We ran DFT (r2SCAN) on CdCu2S2Se2Sn in Fmm2 and found that its nearest neighbours (Cu–S) is 2.30 Å, its nearest neighbours (Cu–Se) is 2.44 Å, its nearest neighbours (Sn–S) is 2.47 Å and its nearest neighbours (Cd–S) is 2.56 Å.
When FrPbBiCl6 (francium lead bismuth chloride) in P312 is calculated with r2SCAN+rVV10, the nearest neighbours (Bi–Cl) is 2.72 Å, the nearest neighbours (Pb–Cl) is 2.89 Å and the nearest neighbours (Fr–Cl) is 3.51 Å.
When Ca2Ni3O8 (calcium nickel oxide) in C2/m is calculated with r2SCAN+U, the nearest neighbours (Ni–O) is 1.84 Å and the nearest neighbours (Ca–O) is 2.23 Å.
We ran r2SCAN+U on Ge2O6VZn in P2_1/c and found that its nearest neighbours (Ge–O) is 1.72 Å, its nearest neighbours (Zn–O) is 1.96 Å and its nearest neighbours (V–O) is 2.10 Å.
We ran DFT (r2SCAN) on Sr3Gd4O9 (strontium gadolinium oxide) in R3 and found that its nearest neighbours (Gd–O) is 2.22 Å and its nearest neighbours (Sr–O) is 2.45 Å.
When intermetallic Zr8Ta in I4/mmm is calculated with DFT (r2SCAN), the nearest neighbours (Zr–Zr) is 3.09 Å and the nearest neighbours (Zr–Ta) is 3.13 Å.
When Sr2Pd2GaAl in Ibam is calculated with DFT (r2SCAN), the nearest neighbours (Pd–Al) is 2.54 Å, the nearest neighbours (Pd–Ga) is 2.59 Å and the nearest neighbours (Sr–Ga) is 3.31 Å.
When B2TeZr5 in I4/mcm is calculated with DFT (r2SCAN), the nearest neighbours (B–B) is 2.05 Å, the nearest neighbours (Zr–B) is 2.52 Å and the nearest neighbours (Zr–Te) is 2.94 Å.
When BaCuO6Te2 in C2/c is calculated with r2SCAN+U, the nearest neighbours (Te–O) is 1.84 Å, the nearest neighbours (Cu–O) is 1.92 Å and the nearest neighbours (Ba–O) is 2.74 Å.
We ran DFT (r2SCAN) on Ge3PSc8Te4 in R-3m and found that its nearest neighbours (Sc–P) is 2.70 Å, its nearest neighbours (Sc–Ge) is 2.71 Å and its nearest neighbours (Sc–Te) is 2.97 Å.
When K4Au6S5 (potassium gold sulfide) in P-62c is calculated with r2SCAN+rVV10, the nearest neighbours (Au–S) is 2.31 Å and the nearest neighbours (K–S) is 3.14 Å.
We ran DFT (r2SCAN) on CoNi8 in I4/mmm and found that its nearest neighbours (Co–Ni) is 2.41 Å and its nearest neighbours (Ni–Ni) is 2.41 Å.